Calculated properties

When Pd_Ca in orthorhombic PdCa₂O₄ (space group Pbam) is calculated with r²SCAN with HSE06 band edges (remark: further charges may be stable), the zero-phonon line for hole capture in charge state 0 is 1.37 eV, the structural relaxation energy after a defect of charge 0 captures a hole is 0.51 eV, the mean phonon energy of the q → q + 1 hole-capture transition with q = 0 is 37 meV, the lower bound on the electron–phonon coupling strength (Huang–Rhys S) for hole capture at defect charge 0 is 13.8, the classical activation energy for non-radiative capture of a hole by the defect with charge 0 is 0.36 eV and the PL peak position for radiative hole capture by the 0 charge state is 0.86 eV.
When a neutral Rh vacancy in VRhSb (space group F-43m) (24-atom cell) is calculated with PBEsol+DMFT, the maximum dynamically screened moment of a d shell in the paramagnetic state is 2.286 μB and the max. instantaneous d moment is 2.786 μB.